compound & symmetry & experiment & theory & remark & result \\
\hline
K2Al(CO3)(PO4) & P21/m & - & DFT-r2SCAN & - & energy above hull 41 meV/atom; cohesive energy 5.39 eV/atom; density 2.56 g/cm³ \\
SnCuIrTi & F$\bar{4}$3m & - & DFT-r2SCAN & - & energy above hull 107 meV/atom; cohesive energy 5.18 eV/atom; density 11.31 g/cm³; formation energy with spin-orbit coupling -0.430 eV/atom \\
δ1-lithium zinc phosphate & - & - & DFT-r2SCAN & - & energy above hull 0.0 meV/atom; cohesive energy 4.87 eV/atom; density 3.37 g/cm³ \\
UAg$_{3}$Sr$_{2}$S$_{6}$ & C2/m & - & DFT-r2SCAN & - & energy above hull 7 meV/atom; cohesive energy 4.28 eV/atom; density 5.45 g/cm³; formation energy with spin-orbit coupling -1.338 eV/atom \\
BaSI & C2/m & - & r2SCAN+rVV10 & - & energy above hull 47 meV/atom; cohesive energy 4.12 eV/atom; density 4.59 g/cm³; formation energy with spin-orbit coupling -1.859 eV/atom \\
In$_{2}$MgBr$_{3}$Cl & Immm & - & r2SCAN+rVV10 & - & energy above hull 63 meV/atom; cohesive energy 3.04 eV/atom; density 4.20 g/cm³ \\
Cs$_{2}$AlN$_{5}$O$_{15}$ & P3$_{1}$21 & density = 2.69 g/cm³ (single crystal) & DFT-r2SCAN & - & energy above hull 0.0 meV/atom; cohesive energy 4.04 eV/atom; density 2.85 g/cm³ \\
RuSe$_{3}$O$_{9}$ & Cc & - & DFT-r2SCAN & - & energy above hull 60 meV/atom; cohesive energy 3.74 eV/atom; density 4.07 g/cm³ \\
NpTl$_{3}$Se$_{4}$ & C2/c & - & r2SCAN+rVV10 & - & energy above hull 42 meV/atom; cohesive energy 3.71 eV/atom; density 8.15 g/cm³; formation energy with spin-orbit coupling -0.800 eV/atom \\
RuCuBi$_{2}$O$_{6}$ & P2$_{1}$/c & - & r2SCAN+U & - & energy above hull 78 meV/atom; density 8.95 g/cm³; formation energy with spin-orbit coupling -1.081 eV/atom \\
Bi3InSe6 & R3m & - & r2SCAN+rVV10 & - & energy above hull 4 meV/atom; cohesive energy 3.14 eV/atom; density 7.18 g/cm³; formation energy with spin-orbit coupling -0.415 eV/atom \\
Pm$_{2}$RbF$_{7}$ & Cmmm & - & DFT-r2SCAN & 4f levels left out & energy above hull 74 meV/atom; density 4.44 g/cm³ \\
Ga$_{2}$FeCl$_{6}$ & C2/c & - & r2SCAN+U+rVV10 & - & energy above hull 55 meV/atom; density 3.02 g/cm³ \\
Sc3RhN & Cmcm & - & DFT-r2SCAN & - & energy above hull 99 meV/atom; cohesive energy 5.68 eV/atom; density 5.18 g/cm³ \\
plutonium trifluoride & P6$_{3}$/mmc & density = 9.488 g/cm³; PuF3 (hexagonal, P-3c1): formation enthalpy = -375 kcal/mol, or -4.07 eV/atom & DFT-r2SCAN & - & energy above hull 15 meV/atom; cohesive energy 5.65 eV/atom; density 9.57 g/cm³; formation energy with spin-orbit coupling -4.141 eV/atom \\
Bi$_{2}$CaBa$_{2}$ & P$\bar{3}$m1 & - & r2SCAN+rVV10 & - & energy above hull 112 meV/atom; cohesive energy 3.39 eV/atom; density 5.73 g/cm³; formation energy with spin-orbit coupling -1.030 eV/atom \\